| Crystal | Space group | Functional | ΔE<sub>f</sub> [eV/atom] |
|---|---|---|---|
| TiMnAs2 | P-3m1 | r2SCAN meta-GGA | -0.78 |
| NbMoF8 | Cmmm | r2SCAN meta-GGA | -2.92 |